Within r2SCAN + spin-orbit coupling, p-type conduction in CuOScSe in P4/nmm, no. 129 is found to have a maximum power factor per unit relaxation time (PF/τ) at 300 K of 23 ×10¹⁰ W/(m K² s), a maximum power factor per unit relaxation time (PF/τ) at 600 K of 49 ×10¹⁰ W/(m K² s) and a maximum power factor per unit relaxation time (PF/τ) at 900 K of 67 ×10¹⁰ W/(m K² s).
Within HSE06 + spin-orbit coupling, p-type conduction in CuOSbSe<sub>2</sub>Sr in P2<sub>1</sub>/m, no. 11 is found to have a maximum power factor per unit relaxation time (PF/τ) at 300 K of 14 ×10¹⁰ W/(m K² s), a maximum power factor per unit relaxation time (PF/τ) at 600 K of 28 ×10¹⁰ W/(m K² s) and a maximum power factor per unit relaxation time (PF/τ) at 900 K of 38 ×10¹⁰ W/(m K² s).
P-type conduction in HfNCl (hafnium nitride chloride) in R-3m, no. 166 was studied in HSE06 + spin-orbit coupling, where its maximum power factor per unit relaxation time (PF/τ) at 300 K equals 4.0 ×10¹⁰ W/(m K² s), its maximum power factor per unit relaxation time (PF/τ) at 600 K equals 9.5 ×10¹⁰ W/(m K² s) and its maximum power factor per unit relaxation time (PF/τ) at 900 K equals 16 ×10¹⁰ W/(m K² s).
Electrons in CaMgO2 in Pnma was studied in r2SCAN + spin-orbit coupling, where its maximum power factor per unit relaxation time (PF/τ) at 300 K equals 3.6 ×10¹⁰ W/(m K² s), its maximum power factor per unit relaxation time (PF/τ) at 600 K equals 12 ×10¹⁰ W/(m K² s) and its maximum power factor per unit relaxation time (PF/τ) at 900 K equals 22 ×10¹⁰ W/(m K² s).